First-principles data

- melt-quenched amorphous 52.6HfO2·16.4La2O3·15.1Ta2O5·15.8SrO: r²SCAN+rVV10 (remark: a learned potential made the glass) density 7.70 g/cm³
- InTi4N3 in P63/mmc: DFT (r2SCAN) states at the Fermi level per eV per atom of its element (In 5s) 0.003, states at the Fermi level per eV per atom of its element (In 5p) 0.027, states at the Fermi level per eV per atom of its element (Ti 3d) 0.42, states at the Fermi level per eV per atom of its element (N 2p) 0.020
- Ag2SiS3 in P21/c, +3% uniaxial strain along [010]: rMS-RPBEl calculated smallest direct gap 1.835 eV
- Zn3MnSe4(110) surface in #121, Zn2Se2 termination above ZnMnSe2, from the bulk band edges: hybrid DFT (HSE06) surface ionization energy 6.3 eV
- MgPt(BO3)2 in R-3: DFT (r2SCAN) electron density of states mass 11 m_e, effective density of conduction states at 300 K 9.2e+20 per cm³, distance to the next conduction band 0.13 eV, hole mass 2.2 m_e, hole density of states mass 7.7 m_e, effective density of valence states at 300 K 5.4e+20 per cm³
- Mg2FeRuAs2 in #12: DFT (r2SCAN) net magnetic moment 0.0 μB per atom
- Fr2KRuF6 in #225: hybrid DFT (HSE06) calculated band gap 2.7 eV
- AgZn7Al4 in #164: DFT (r2SCAN) resistivity times mean free path along worst axis 14.5 ×10⁻¹⁶ Ω m²